Calculated properties

[r2SCAN+D3(BJ)] WReS4 in Cm: volume of the conventional unit cell (Z = 2) = 214.0 Å³, volume per atom = 17.83 Å³
[PET-MAD-S 1.6 (machine-learned potential)] Cu2Al2S2TeSe in Pm: volume of the conventional unit cell = 339.7 Å³, number of atoms in the cell = 16, volume per atom = 21.23 Å³
[r2SCAN+U] BaNiCr2O8 in R-3: volume of the conventional unit cell (hexagonal axes, Z = 3) = 474.5 Å³
[HSE06] EuC2 in I4/mmm: volume of the conventional unit cell (Z = 2) = 109.9 Å³, volume per atom = 18.32 Å³
[PBE+U] GdPrNi12P7 in P-6: volume of the conventional unit cell = 265.9 Å³, number of formula units Z = 1, volume per atom = 12.66 Å³
[LDA] rutile SnO2: volume of the conventional unit cell = 70.34 Å³, number of formula units Z = 2
[r2SCAN+rVV10] KNaHgS2 in Cmme: volume of the conventional unit cell (Z = 4) = 534.6 Å³
[GGA-PBEsol] IrCuSi2 in C2/c: volume of the conventional unit cell = 899.2 Å³, number of formula units Z = 16, volume per atom = 14.05 Å³
[r2SCAN+rVV10] NdAlBi2 in I4122: volume of the conventional unit cell (Z = 8) = 916.5 Å³, volume per atom = 28.64 Å³
[GGA-PBEsol] Ni3Sb in Pm-3m: volume of the conventional unit cell (4 atoms) = 49.88 Å³
[SevenNet-0+D3(BJ) (machine-learned potential)] 4H-SiC in P63mc: volume of the conventional unit cell (8 atoms) = 82.17 Å³
[revTPSS] CaScSe2 in P4/mmm: volume of the conventional unit cell (4 atoms) = 90.94 Å³
[GGA-PBEsol] KV2O5 in P21/m: volume of the conventional unit cell (Z = 2) = 271.4 Å³
[r²SCAN] BaGdO in P21/c: volume of the conventional unit cell = 849.1 Å³, number of atoms in the cell = 24, volume per atom = 35.38 Å³
[MACE-MPA-0 (machine-learned potential)] CoPt4Zn in P4/mmm: volume of the conventional unit cell (Z = 1) = 87.40 Å³
[PET-OMAD-S (machine-learned potential)] MgGa3 in Pm-3m: volume of the conventional unit cell = 70.87 Å³, number of formula units Z = 1